DFT results

Within DFT (r2SCAN), vacancy-ordered double perovskite Rb2SnCl6 is found to have a unit cell volume of 1055 Å³, a number of atoms in the cell of 36 and a volume per atom of 29.31 Å³.
Ca2FeCu2ZnAs4 (P3m1, no. 156) was studied in DFT (r2SCAN), where its unit cell volume equals 197.4 Å³ and its number of formula units Z equals 1.
SnTiSe2Te2 (P3m1, no. 156) was studied in HSE06+D3(BJ), where its unit cell volume equals 150.5 Å³ and its number of atoms in the cell equals 6.
Within DFT (r2SCAN), KPtAg (Imma, no. 74) is found to have a unit cell volume of 253.6 Å³ and a number of atoms in the cell of 12.